Calculated properties

Formula  Space group  System  Theory  Remark  Result
V$_{3}$Ru$_{2}$Ga$_{2}$ (10-11) surface  R-3m  3.6 Å thick film  r2SCAN  -  mean NN distance 2.433 Å; vertical distance between the film's topmost and bottommost nuclei 3.094 Å; smallest interatomic separation 2.262 Å
Ta3In  P4/mmm  (110) surface, 9.6 Å film  r2SCAN  -  mean NN distance 2.789 Å; vertical distance between the film's topmost and bottommost nuclei 8.119 Å; smallest interatomic separation 2.689 Å
Ag$_{5}$Au$_{3}$  P4/mmm  in the Ag$_{5}$Cu$_{3}$ lattice  r2SCAN  -  mean NN distance 2.729 Å; d$_{avg}$ (Au site to first-shell neighbours) 2.844 Å
GeSn2  P3m1  +4.5% uniaxial strain along [0001], other dimensions held  r2SCAN  -  mean NN distance 2.733 Å; distance from tin to the closest atom in its first coordination shell 2.722 Å; maximum distance from Sn to its first-shell neighbors 2.929 Å
ScTaPt4Ga2  P-6m2  cell parameters taken from ScTaNi4Ga2  r2SCAN  -  mean NN distance 2.470 Å; average distance from the Pt site to its 11 nearest neighbors 2.595 Å
Ti$_{2}$MoGe$_{2}$Si$_{4}$ (001) surface  C222  19.6 Å thick film  r2SCAN  -  mean NN distance 2.550 Å; vertical distance between the film's topmost and bottommost nuclei 17.58 Å; smallest interatomic separation 2.500 Å
AuLiF6  R-3  -  r2SCAN  doubtful: two programs disagree under PBEsol  mean NN distance 1.924 Å
CoNi4  R-3m  (10-11) surface, 8.5 Å film  r2SCAN  -  mean NN distance 2.402 Å; vertical distance between the film's topmost and bottommost nuclei 7.814 Å; smallest interatomic separation 2.382 Å
YNiAl$_{3}$ (010) surface  Pnma  4.0 Å thick film  r2SCAN  -  mean NN distance 2.500 Å; vertical distance between the film's topmost and bottommost nuclei 2.598 Å; smallest interatomic separation 2.418 Å
Fe$_{9}$PtPd$_{2}$ (0001) surface  P-3m1  12.7 Å thick film  PBEsol  -  mean NN distance 2.567 Å; vertical distance between the film's topmost and bottommost nuclei 10.70 Å; smallest interatomic separation 2.533 Å
NbPt3  Pmmn  (100) surface, 4.6 Å film  r2SCAN  -  mean NN distance 2.622 Å; vertical distance between the film's topmost and bottommost nuclei 2.532 Å; smallest interatomic separation 2.612 Å
InGa2P2Sb  Imm2  (010) surface, 8.2 Å film  r2SCAN  -  mean NN distance 2.448 Å; vertical distance between the film's topmost and bottommost nuclei 6.819 Å; smallest interatomic separation 2.337 Å
CaAu$_{4}$In$_{2}$  I4/mmm  -3% biaxial strain in (100), no Poisson relaxation  r2SCAN  -  mean NN distance 2.794 Å; distance from gold to the closest atom in its first coordination shell 2.754 Å; maximum distance from Au to its first-shell neighbors 2.985 Å
In$_{4}$GaN$_{4}$Sb  R3m  in the In$_{4}$AlN$_{4}$Sb lattice  r2SCAN+rVV10  -  mean NN distance 2.154 Å; average distance from the Ga site to its 4 nearest neighbors 2.002 Å
gadolinium trihydride  P6$_{3}$/mmc  +2% biaxial strain in (0001), no Poisson relaxation  PBEsol  -  mean NN distance 2.091 Å; distance from hydrogen to the closest atom in its first coordination shell 2.015 Å; maximum distance from H to its first-shell neighbors 2.514 Å
ScZrSi$_{2}$P$_{2}$  P4mm  in the ScZrSi$_{2}$As$_{2}$ lattice  r2SCAN  -  mean NN distance 2.624 Å; average distance from the P site to its 9 nearest neighbors 2.986 Å
Ni$_{8}$Cu (110) surface  I4/mmm  5.2 Å thick film  r2SCAN  -  mean NN distance 2.433 Å; vertical distance between the film's topmost and bottommost nuclei 3.429 Å; smallest interatomic separation 2.427 Å
V3W5  P4/mmm  (110) surface, 8.7 Å film  r2SCAN  -  mean NN distance 2.609 Å; vertical distance between the film's topmost and bottommost nuclei 6.514 Å; smallest interatomic separation 2.588 Å
LaCuS$_{2}$ (11-20) surface  P3m1  10.1 Å thick film  r2SCAN  -  mean NN distance 2.418 Å; vertical distance between the film's topmost and bottommost nuclei 8.481 Å; smallest interatomic separation 2.245 Å
Ba$_{2}$Pt  R-3m  -  PBEsol  doubtful  mean NN distance 3.075 Å
Ge3Ga3Sb3SeS2  P31m  +2% uniaxial strain along [11-20], other dimensions held  r2SCAN+D3(BJ)  -  mean NN distance 2.471 Å; distance from antimony to the closest atom in its first coordination shell 2.601 Å; maximum distance from Sb to its first-shell neighbors 2.616 Å
FrKBr$_{2}$  R-3m  in the FrKCl$_{2}$ lattice  r2SCAN  -  mean NN distance 3.279 Å; average distance from the Br site to its 6 nearest neighbors 3.367 Å
Y$_{3}$CoAl$_{3}$Si$_{2}$  P-62m  +1.5% shear deformation between [0001] and [1-100]  r2SCAN  -  mean NN distance 2.679 Å; distance from cobalt to the closest atom in its first coordination shell 2.586 Å; maximum distance from Co to its first-shell neighbors 2.775 Å
Pd$_{5}$Au (100) surface  C2/m  9.0 Å thick film  r2SCAN  -  mean NN distance 2.765 Å; vertical distance between the film's topmost and bottommost nuclei 7.011 Å; smallest interatomic separation 2.733 Å
In2Al2P3Sb  R3m  on the lattice of Ga2Al2P3Sb  r2SCAN  -  mean NN distance 2.379 Å; average distance from the In site to its 4 nearest neighbors 2.484 Å
Ca$_{3}$Au$_{9}$Sn$_{2}$ (010) surface  C2/m  10.4 Å thick film  r2SCAN  -  mean NN distance 2.823 Å; vertical distance between the film's topmost and bottommost nuclei 9.241 Å; smallest interatomic separation 2.677 Å
La6GeSe5  C2/m  (010) surface, 6.4 Å film  r2SCAN  -  mean NN distance 3.003 Å; vertical distance between the film's topmost and bottommost nuclei 4.371 Å; smallest interatomic separation 2.935 Å
NiPdAg$_{2}$O$_{4}$  P2/m  +2% biaxial strain in (001), no Poisson relaxation  r2SCAN  -  mean NN distance 2.002 Å; distance from silver to the closest atom in its first coordination shell 2.137 Å; maximum distance from Ag to its first-shell neighbors 2.173 Å
Y$_{6}$CuSe$_{3}$S$_{2}$ (010) surface  C2/m  17.8 Å thick film  r2SCAN  -  mean NN distance 2.760 Å; vertical distance between the film's topmost and bottommost nuclei 16.30 Å; smallest interatomic separation 2.603 Å
MoNi$_{2}$ (001) surface  I4/mmm  16.1 Å thick film  r2SCAN  -  mean NN distance 2.525 Å; vertical distance between the film's topmost and bottommost nuclei 14.37 Å; smallest interatomic separation 2.471 Å
GaAl3N4  Cm  -1.5% biaxial strain in the (001) plane, other dimensions held  r2SCAN  -  mean NN distance 1.874 Å; distance from gallium to the closest atom in its first coordination shell 1.916 Å; maximum distance from Ga to its first-shell neighbors 1.936 Å
TaCr$_{5}$  Cmmm  in the VCr$_{5}$ lattice  PBEsol  -  mean NN distance 2.382 Å; average distance from the Ta site to its 8 nearest neighbors 2.495 Å